Simulation summary

r²SCAN+rVV10 run on AgCu₃In₄Te₈ (P1, no. 1) finished: volume of the conventional unit cell (16 atoms) = 490.7 Å³, volume per atom = 30.67 Å³